Computed values

According to DFT-r2SCAN, Fe5V2SiB2 (space group P4/mbm) has a number of electrons in occupied 2p states per B atom of 2.7 and a centre of gravity of the occupied B 2p states with respect to the Fermi energy of -4.60 eV.

At the DFT-r2SCAN level, Sc8CP3Se3 (space group R-3m) shows a number of electrons in occupied 3d states per Sc atom of 1.9, a centre of gravity of the occupied Sc 3d states with respect to the Fermi energy of -2.88 eV, a number of electrons in occupied 2p states per C atom of 3.5, a centre of gravity of the occupied C 2p states with respect to the Fermi energy of -2.64 eV, a number of electrons in occupied 3p states per P atom of 4.1 and a centre of gravity of the occupied P 3p states with respect to the Fermi energy of -3.41 eV.

According to r2SCAN+U, MgNiMoO(PO4)2 (space group Pnma) has a number of electrons in occupied 2p states per O atom of 5.1 and an occupied O 2p band center relative to the valence band maximum of -4.71 eV.

According to DFT-r2SCAN, LiLa3GeS7 (space group P63) has a number of electrons in occupied 5d states per La atom of 1.7, a number of electrons in occupied 4f states per La atom of 0.2, an occupied La 4f band center relative to the valence band maximum of -1.36 eV, a number of electrons in occupied 4s states per Ge atom of 1.2, an occupied Ge 4s band center relative to the valence band maximum of -9.96 eV and a number of electrons in occupied 4p states per Ge atom of 2.2.

At the DFT-r2SCAN level, Pa2ThLa3N6 (space group C2/m) shows a number of electrons in occupied 5d states per La atom of 1.8, a centre of gravity of the occupied La 5d states with respect to the Fermi energy of -2.07 eV, a number of electrons in occupied 4f states per La atom of 0.2, a centre of gravity of the occupied La 4f states with respect to the Fermi energy of -2.34 eV, a number of electrons in occupied 6d states per Th atom of 1.8 and a centre of gravity of the occupied Th 6d states with respect to the Fermi energy of -3.15 eV.

At the DFT-r2SCAN level, Sn2Zn3PtRh (space group P63/mmc) shows a number of electrons in occupied 5s states per Sn atom of 1.5, a centre of gravity of the occupied Sn 5s states with respect to the Fermi energy of -7.64 eV, a number of electrons in occupied 5p states per Sn atom of 2.9 and a centre of gravity of the occupied Sn 5p states with respect to the Fermi energy of -3.49 eV.

According to DFT-r2SCAN, Y8P3OS4 (space group R-3m) has a number of electrons in occupied 3p states per S atom of 4.7 and a centre of gravity of the occupied S 3p states with respect to the Fermi energy of -5.26 eV.

At the DFT-r2SCAN level, Zn5Pr (space group P6/mmm) shows a number of electrons in occupied 5d states per Pr atom of 3.1, a centre of gravity of the occupied Pr 5d states with respect to the Fermi energy of -2.14 eV, a number of electrons in occupied 3d states per Zn atom of 10 and a centre of gravity of the occupied Zn 3d states with respect to the Fermi energy of -7.65 eV.

At the DFT-r2SCAN level, Sm3Rh4Ge13 (space group Pm-3n) shows a number of electrons in occupied 5d states per Sm atom of 2.3, a centre of gravity of the occupied Sm 5d states with respect to the Fermi energy of -3.46 eV, a number of electrons in occupied 4d states per Rh atom of 8.3, a centre of gravity of the occupied Rh 4d states with respect to the Fermi energy of -3.43 eV, a number of electrons in occupied 4s states per Ge atom of 1.5 and a centre of gravity of the occupied Ge 4s states with respect to the Fermi energy of -8.51 eV.

According to DFT-r2SCAN, Cu2MgCa5 (space group Immm) has a number of electrons in occupied 3d states per Cu atom of 9.9 and a centre of gravity of the occupied Cu 3d states with respect to the Fermi energy of -3.07 eV.

According to DFT-r2SCAN, Co9Se8 (space group Fm-3m) has a number of electrons in occupied 3d states per Co atom of 7.8, a centre of gravity of the occupied Co 3d states with respect to the Fermi energy of -2.12 eV, a number of electrons in occupied 4p states per Se atom of 4.5 and a centre of gravity of the occupied Se 4p states with respect to the Fermi energy of -4.74 eV.

According to DFT-r2SCAN, K3SmP2O8 (space group P21/m) has a number of electrons in occupied 2p states per O atom of 5.1 and an occupied O 2p band center relative to the valence band maximum of -2.41 eV.